First-principles data

When a vacant Al site (VAl) in Ca₂Al₂Sn₂O₉ (Pbcn) is calculated with r2SCAN with HSE06 band edges (remark: further charges may be stable), the emission width at 300 K (hole capture at charge -2) is 0.55 eV. When As at an interstitial site (Asᵢ) in B-Ta₂O₅ is calculated with r2SCAN with HSE06 band edges (remark: further charges may be stable), the emission width at 300 K (hole capture at charge -1) is 0.57 eV. When As replacing S (AsS) in Al₄(P₂S₆)₃ (C2) (site 4c at 0.08 0.18 0.23) is calculated with r2SCAN+rVV10 with HSE06 band edges, the emission width at 300 K (electron capture at charge 0) is 0.46 eV. We ran r2SCAN with HSE06 band edges on Mg on Sc's site in calcite-type ScBO3 (R-3c) (remark: further charges may be stable) and found that its emission width at 300 K (electron capture at charge 0) is 0.84 eV. When Cr replacing Cd (CrCd) in ordered CdTe₀.₂₅Se₀.₇₅ (Pmm2) (site 2h at 0.5 0.26 0.54) is calculated with r2SCAN+rVV10 with HSE06 band edges, the emission width at 300 K (electron capture at charge +1) is 0.30 eV. We ran r2SCAN with HSE06 band edges on As replacing Si (AsSi) in chalcopyrite MgSiP₂ (I4̄2d) and found that its emission width at 300 K (hole capture at charge 0) is 0.28 eV. When F on Te's site in Al2TeSe2 (I41md) is calculated with r2SCAN+rVV10 with HSE06 band edges, the emission width at 300 K (electron capture at charge +1) is 0.55 eV. When a vacant Ga site (VGa) in Ca₃Ga₂N₄ (C2/c) is calculated with r2SCAN with HSE06 band edges (remark: further charges may be stable), the emission width at 300 K (electron capture at charge -2) is 0.48 eV. We ran r2SCAN with HSE06 band edges on a vacant Ge site (VGe) in Mg₂GeS₄ (Pnma) (remark: further charges may be stable) and found that its emission width at 300 K (electron capture at charge +1) is 0.53 eV. When Cu replacing Mg (CuMg) in beta-Mg₂P₂O₇ (C2/m) is calculated with r2SCAN with HSE06 band edges, the emission width at 300 K (hole capture at charge -1) is 0.77 eV. When Ga on the Ag site (GaAg) in ordered AgGa₀.₅Al₀.₅S₂ (I4̄) (site 2a at 0 0 0) is calculated with r2SCAN with HSE06 band edges (remark: further charges may be stable), the emission width at 300 K (hole capture at charge +1) is 0.47 eV. When Fe replacing vanadium (Fe_V) in palmierite-type Ba₃V₂O₈ is calculated with r2SCAN with HSE06 band edges (remark: further charges may be stable), the emission width at 300 K (hole capture at charge -1) is 0.68 eV. We ran r2SCAN with HSE06 band edges on Tm on Sr's site in SrCrO4 (I41/a) (remark: further charges may be stable) and found that its emission width at 300 K (hole capture at charge 0) is 0.65 eV. When C replacing O (CO) in theta-Al₂O₃ (site 4i at 0.5 0 0.76) is calculated with r2SCAN with HSE06 band edges (remark: further charges may be stable), the emission width at 300 K (hole capture at charge -1) is 0.76 eV.